PdSe2O5 (C2/c), interstitial Cu
functional: r2SCAN+rVV10 with HSE06 band edges
remark: further charges may be stable
emission FWHM at 300 K for hole capture in charge state 0: 0.48 eV